[EAM (force field)] Cu13Co2 (space group C2/m): bulk modulus = 134 GPa
[r²SCAN] Sr4Ta2O9 (space group P-3c1): bulk modulus = 107 GPa
[r²SCAN] lanthanum hypophosphite (space group P-1): bulk modulus = 30 GPa
[r²SCAN] Ti2Pd3Pt3 (space group P6_3/mmc): bulk modulus = 229 GPa
[r²SCAN] HfPt2 (space group Cmcm): bulk modulus = 200 GPa
[r²SCAN] Ni6Pt (space group C2/m): bulk modulus = 213 GPa
[PET-MAD-S 1.6 (machine-learned potential)] Hg2Mg3S2Te3 (space group Imm2): bulk modulus = 44 GPa
[r²SCAN] SrNi2Mg3 (space group P6/mmm): bulk modulus = 53 GPa
[r²SCAN] Ni2RhO6 (space group P4_2/mnm): bulk modulus = 235 GPa
[PET-OMAD-S (machine-learned potential)] SnAu2SbBi2 (space group Cm) (remark: doubtful): bulk modulus = 64 GPa
[r²SCAN] MnRh6Sn (space group P4/mmm): bulk modulus = 223 GPa
[PBEsol] V6InSb (space group Pm-3): bulk modulus = 177 GPa